Crystal; Space group; Functional; Result
RbVF4·2H2O; No. 15; r2SCAN+U and HSE06; "optical permittivity ε_opt 2.11; ionic part of the relative permittivity 3.43; refr. index 1.45; refractive index anisotropy (Δn) 0.033; R (below Eg) 0.034; optical polarizability 9.09 Å³ per formula unit"
AuV2O6; P-1; HSE06 hybrid DFT; "optical permittivity ε_opt 5.79; refr. index 2.41; refractive index anisotropy (Δn) 0.650; R (below Eg) 0.170; optical polarizability 18.0 Å³ per formula unit"